Calculated properties

Cu8Ga (space group I4/mmm) | PBEsol+SOC | computed energy band gap 0.00 eV
tetragonal Ta8Si3C (space group P422) | HSE06 | lowest optical phonon frequency at Γ (imaginary shown as negative) -72.20 1/cm
Ag3TeSe (space group R32) | r2SCAN | Ag-site Vzz 4.46 ×10²¹ V/m² | quadrupole asymmetry parameter for silver 0.09 | Te-site Vzz 46.4 ×10²¹ V/m² | quadrupole asymmetry parameter for tellurium 0.00 | Se-site Vzz 12.3 ×10²¹ V/m² | quadrupole asymmetry parameter for selenium 0.00
Y2CuAl (space group P4/mmm) | HSE06 | lowest optical phonon frequency at Γ (imaginary shown as negative) 104.1 1/cm